crystal; space group; functional; remark; result
Li₂Cu₃; P1̄, triclinic; r²SCAN+rVV10; -; "unit-cell volume (Z = 2) 130.1 Å³; volume per atom 13.01 Å³"
YInScAlN₄; Cm, monoclinic; SevenNet-0 (machine-learned potential); -; "volume of the unit cell 237.6 Å³; number of formula units Z 2"
Zn₂GaIn₃O₈; R3̄m, rhombohedral; r2SCAN; -; "unit cell volume (hexagonal axes) 511.6 Å³; number of formula units Z 3; volume per atom 12.18 Å³"
β-TeO₃; -; MACE-MPA-0 (machine-learned potential); -; "unit cell volume (hexagonal axes) 291.8 Å³; number of atoms in the cell 24"
PbGe₂; P6̄m2, hexagonal; PBE; -; "unit cell volume (12 atoms) 358.0 Å³; volume per atom 29.84 Å³"
Ti₂NbN₃; Immm, orthorhombic; PET-OMat-S (machine-learned potential); -; unit-cell volume (Z = 2) 121.3 Å³
Gd₃ZrO; P4̄m2, tetragonal; HSE06; doubtful: the cells may be in different spin or electronic states, so their differences needn't come from the stated change; "unit cell volume (5 atoms) 119.5 Å³; volume per atom 23.90 Å³"
MoCrAs₄; P2, monoclinic; PBEsol; -; "unit cell volume 105.0 Å³; number of atoms in the cell 6; volume per atom 17.50 Å³"
delafossite CuScO2; R-3m; PBEsol; -; "cell volume V (hexagonal axes) 150.4 Å³; number of atoms in the cell 12"
Hf₈Zr₁₃Nb₆N₂₇; Fm3̄m, cubic; r2SCAN; -; "cell volume V (Z = 4) 2512 Å³; volume per atom 11.63 Å³"
AgTe₂Se; I4/mmm, tetragonal; SevenNet-l3i5 (machine-learned potential); -; "unit cell volume 212.6 Å³; number of atoms in the cell 8"
SrZnTe2; I4/mcm; r2SCAN; -; "cell volume V (Z = 4) 469.9 Å³; volume per atom 29.37 Å³"